{"compound": "hawleyite (cadmium sulfide)", "system": "+1.5% biaxial strain in the (001) plane", "method": "PBEsol", "softest optical mode frequency at q = 0 (negative if unstable) [cm-1]": 226.3}
{"compound": "rock-salt lanthanum monotelluride", "space_group": "Fm-3m", "system": "-4.5% biaxial strain in the (111) plane, other dimensions held", "method": "MACE-MPA-0 (machine-learned potential)", "softest optical mode frequency at q = 0 (negative if unstable) [cm-1]": 159.6}
{"compound": "rhombohedral Mg₂AsBr", "space_group": "R3m", "system": "at 2 GPa", "method": "PBE", "softest optical mode frequency at q = 0 (negative if unstable) [cm-1]": 47.00}
{"compound": "tetragonal RhNiAl₂", "space_group": "P4/mmm", "method": "PBE", "softest optical mode frequency at q = 0 (negative if unstable) [cm-1]": 145.7}
{"compound": "Ca2PbZrO6", "space_group": "Fm-3m", "system": "on the lattice of Sr2PbZrO6", "method": "MACE-MPA-0 (machine-learned potential)", "softest optical mode frequency at q = 0 (negative if unstable) [cm-1]": -230.1}
{"compound": "tetragonal ScGaAl₂N₄", "space_group": "P-42m", "system": "+3.6% biaxial strain in the (001) plane", "method": "PW91", "softest optical mode frequency at q = 0 (negative if unstable) [cm-1]": 199.0}
{"compound": "hcp hafnium", "system": "at 3 GPa", "method": "PBE", "softest optical mode frequency at q = 0 (negative if unstable) [cm-1]": 83.07}
{"compound": "orthorhombic WMoCSi", "space_group": "Pmm2", "method": "PBEsol", "softest optical mode frequency at q = 0 (negative if unstable) [cm-1]": 116.4}
{"compound": "MgZnO2", "space_group": "P-6m2", "system": "-1% uniaxial strain along [1-100]", "method": "PBEsol", "softest optical mode frequency at q = 0 (negative if unstable) [cm-1]": 194.7}
{"compound": "tetragonal hafnium oxide (HfO₂)", "space_group": "I4₁/amd", "system": "on the lattice of TiO2", "method": "LDA", "softest optical mode frequency at q = 0 (negative if unstable) [cm-1]": -195.3}
{"compound": "tetragonal SnZnSe₂", "space_group": "P-4m2", "method": "LDA", "softest optical mode frequency at q = 0 (negative if unstable) [cm-1]": 29.09}
{"compound": "orthorhombic W₂RuPt", "space_group": "Pmm2", "method": "PBEsol", "softest optical mode frequency at q = 0 (negative if unstable) [cm-1]": 91.79, "electron-phonon coupling constant λ": 0.641, "average distance an electron travels between collisions at room temperature [nm]": 4.729}